DFT results

| Formula | Space group | Theory | Result |
|---|---|---|---|
| tetragonal NiRhPt₂ | P4/mmm | r2SCAN | unit cell volume (Z = 1) 55.64 Å³ |
| tetragonal InCuO | P4₂22 | PBE | conventional cell volume (12 atoms) 223.3 Å³ |
| tetragonal MgCdO₂ | P4/mmm | MACE-MPA-0 (machine-learned potential) | cell volume V (4 atoms) 47.97 Å³; volume per atom 11.99 Å³ |
| hexagonal germanium monosulfide | P6₃mc | optB86b-vdW | unit cell volume 172.2 Å³; number of formula units Z 4; volume per atom 21.53 Å³ |